Calculated properties

In<sub>4</sub>Rh<sub>4</sub>Ca<sub>3</sub> (I-43m, #217) was studied in DFT-r2SCAN, where its V/N equals 23.3 Å³/atom. Ti<sub>4</sub>Si<sub>3</sub>GeTe<sub>4</sub> (I-42m, #121) was studied in DFT-PBEsol, where its V/N equals 18.6 Å³/atom.